Simulation summary

| Compound | Space group | Functional | Average electron effective mass [m_0] |
|---|---|---|---|
| RbCr(CO3)2 | R-3 | r2SCAN+U | 4.00 |